Calculated properties

- In4TeSe2 [Pnnm], temperature: 300: derived from AMSET without the carriers' screening of phonons (r²SCAN's bands fitted to HSE06's, with spin-orbit coupling), and from the phonons' Boltzmann equation (r²SCAN+rVV10) ZT_max (n-type, T = 600 K, κph scaled from 300 K) 0.72